Simulation summary

Li8Ti4O11 (P1, no. 1)
functional: r²SCAN+U
energy above hull (E_hull): 40 meV per atom
crystal density: 3.30 g/cm^3